Ti8WSb2 (Immm, orthorhombic) by r²SCAN -> Ti 3d partial density of states at the Fermi level per eV per Ti atom 0.73, W 5d partial density of states at the Fermi level per eV per W atom 0.24, Sb 5s partial density of states at the Fermi level per eV per Sb atom 0.008, Sb 5p partial density of states at the Fermi level per eV per Sb atom 0.059
CuScSnS3 (Cmcm) by r²SCAN + SOC -> SOC-induced valence-band spin splitting 0.00 meV, valence-band spin-splitting strength α_v 0.00 eV Å, conduction band spin-splitting energy 0.00 meV, linear spin-splitting coefficient of the conduction band 0.00 eV Å